Computed values

We ran r2SCAN on CuRuZr4 [Cmmm, orthorhombic] and found that its states at the Fermi level per eV per atom of its element (Zr 4d) is 0.57, its states at the Fermi level per eV per atom of its element (Ru 4d) is 0.41 and its states at the Fermi level per eV per atom of its element (Cu 3d) is 0.076. When GaZn2IrBa [P4/mmm, tetragonal] is calculated with r2SCAN, the interband ε2 (0.5 eV) is 0.91, the interband ε2 (0.75 eV) is 1.2, the interband ε2 (1 eV) is 2.1, the interband ε2 (1.25 eV) is 3.3, the interband ε2 (1.5 eV) is 4.9 and the interband ε2 (2 eV) is 7.8. We ran PBEsol on YHOSe [P21/m, monoclinic] (-4.5% (001) biaxial strain) and found that its lowest optical phonon at the zone centre (negative if imaginary) is 86.68 cm⁻¹. When SnMg2SiP4 [I-4, tetragonal] is calculated with r2SCAN, the bulk modulus is 70 GPa. We ran r2SCAN on In3Pd4CaSr2 [P-4m2, tetragonal] and found that its colour CIELAB (L*) is 81, its colour CIELAB (a*) is 1, its colour CIELAB (b*) is 17 and its colour CIELAB (C*) is 17. We ran HSE06 on PbBi2FeO6 [R3, rhombohedral] (ordering with R3 symmetry, 29% of pairs unlike) (remark: doubtful: it includes the strain energy of another functional's geometry) and found that its formation energy is -1.13 eV/atom. We ran r2SCAN and r2SCAN+rVV10 on Y2TeSe2 [Immm] and found that its static dielectric constant is 14.4. We ran r2SCAN+rVV10 on Mg4CsP3 [P4/mmm, tetragonal] and found that its distance to the next valence band is 0.08 eV. We ran r2SCAN on trigonal LiNaSO4 and found that its bulk over shear modulus is 1.75, its longitudinal sound speed is 5.54 km/s, its transverse sound speed is 3.16 km/s, its mean sound speed is 3.51 km/s, its Debye temperature is 460 K and its minimum lattice thermal conductivity is 1.3 W/(m K). When Zn4CoBa2 [I4/mmm, tetragonal] is calculated with r2SCAN, the formation energy is -0.06 eV/atom. When W3TaS5Se3 [Cm, monoclinic] is calculated with r2SCAN+D3(BJ), the lattice constant a is 25.71 Å, the lattice constant b is 3.260 Å, the lattice constant c is 5.646 Å, the density is 8.118 g/cm³, the mean distance to the nearest neighbour is 2.441 Å and the β of the conventional cell is 102.4 °. When Bi2SnAgTe4 [P2/m, monoclinic] (at p = 4 GPa) is calculated with PBEsol, the density of states within about 0.2 eV of the Fermi level is 0.510 states/eV per atom. We ran r2SCAN on Pd5PbSi [P4/mmm] and found that its colour CIELAB (L*) is 83, its colour CIELAB (a*) is -2, its colour CIELAB (b*) is 4 and its colour CIELAB (C*) is 4. When Sr2Ir2Si [C2/c] is calculated with r2SCAN, the volume is 22.3 Å³/atom. When substitutional F on the O site in KZn2BO3Cl2 [R32, rhombohedral] is calculated with r2SCAN with HSE06 band edges, the emission width at 300 K (hole capture at charge -1) is 0.68 eV. When holes in C6H6AgClN4O4 [P-1, triclinic] is calculated with r2SCAN with spin–orbit coupling, the Seebeck coefficient at 900 K (doping 1e+18 per cm³) is 781 μV/K, the Seebeck coefficient at 900 K (doping 1e+19 per cm³) is 582 μV/K, the Seebeck coefficient at 900 K (doping 1e+20 per cm³) is 384 μV/K and the Seebeck coefficient at 900 K (doping 1e+21 per cm³) is 181 μV/K. We ran r2SCAN+U on Li4FeNbTe2O12 [P1] and found that its sizes of spin moments (with spin-orbit coupling, Fe) is 3.97 μB. When HfRuVSi2 [I-4m2] is calculated with PBEsol+SOC, the magnetic moment is 0.13 μB/atom. We ran r2SCAN on In2Ti2Mg [P4/mbm, tetragonal] and found that its mean Bader charge (Mg) is 1.31 e, its mean Bader charge (Ti) is 0.95 e and its mean Bader charge (In) is -1.61 e. We ran r2SCAN on Ti6O2N [P-31m, trigonal] and found that its permittivity at 633 nm (ε1) is 3.3 and its permittivity at 633 nm (ε2) is 22. We ran r2SCAN+rVV10 on TcI2F2 [Immm, orthorhombic] and found that its energy above hull is 55 meV/atom, its cohesive energy is 3.51 eV/atom, its density is 5.59 g/cm³ and its formation energy with spin-orbit coupling is -1.245 eV/atom. We ran r2SCAN on CuPtZr2 [P21/m, monoclinic] and found that its reflectance (450 nm) is 41 %, its reflectance (550 nm) is 51 %, its reflectance (633 nm) is 58 % and its reflectance (650 nm) is 59 %. We ran r2SCAN+rVV10 on C7H6FNS [P-1, triclinic] and found that its electrons per atom (filled shells, C 2p) is 2.7, its band centre from the valence band top (filled shells, C 2p) is -5.69 eV, its electrons per atom (filled shells, H 1s) is 0.6, its band centre from the valence band top (filled shells, H 1s) is -7.10 eV, its electrons per atom (filled shells, N 2p) is 3.9 and its band centre from the valence band top (filled shells, N 2p) is -6.46 eV. We ran r2SCAN with spin–orbit coupling on electrons in Ta2O5 [C2, monoclinic] and found that its highest power factor over relaxation time (with a coefficient of at least 100 microvolt per K, 300 K) is 11 ×10¹⁰ W/(m K² s). We ran r2SCAN+rVV10 on ZrCu2Rb2Te4 [C222, orthorhombic] and found that its mean Bader basin volume (Rb) is 28.7 Å³, its mean Bader basin volume (Cu) is 17.2 Å³, its mean Bader basin volume (Zr) is 16.4 Å³ and its mean Bader basin volume (Te) is 43.2 Å³. We ran r2SCAN+rVV10 on C26H24MnN6O2S2 [P-1, triclinic] and found that its nearest neighbours (H–C) is 1.08 Å, its nearest neighbours (N–C) is 1.18 Å, its nearest neighbours (C–O) is 1.22 Å, its nearest neighbours (C–C) is 1.37 Å, its nearest neighbours (C–S) is 1.62 Å and its nearest neighbours (N–Mn) is 2.14 Å. We ran r2SCAN+rVV10 shifted to the HSE06 gap on NpOF4 [I4/m, tetragonal] and found that its refractive index at long wavelengths is 1.88, its electronic permittivity is 3.53, its refractive index at 589 nm is 1.93, its birefringence at long wavelengths is 0.311, its birefringence at 589 nm is 0.359 and its Abbe number is 24. When Ir9FeHf2 [P4/mmm, tetragonal] is calculated with r2SCAN, the site moments (Fe) is 3.25 μB. When Zn4Ag3 [Immm, orthorhombic] is calculated with r2SCAN, the interband ε2 (3 eV) is 8.9 and the interband ε2 (5 eV) is 2.9. When InGeTe3 [P21/m, monoclinic] is calculated with r2SCAN+rVV10, the reflectance (450 nm) is 46 %, the reflectance (550 nm) is 46 %, the reflectance (633 nm) is 44 % and the reflectance (650 nm) is 44 %. We ran r2SCAN with HSE06 band edges on an Ag-on-Zn antisite in ZnAgPO4 [P21/c, monoclinic] (at the chemical potential limit most favorable to the defect) (remark: further charges may be stable) and found that its formation energy with Fermi level at valence band top (charge 0) is 0.75 eV and its formation energy with Fermi level at valence band top (charge -1) is 2.71 eV. We ran rVV10 on TiWS2Te2 [P-6m2] (+1% uniaxial strain along [11-20]) and found that its lowest optical phonon at the zone centre (negative if imaginary) is 28.20 cm⁻¹.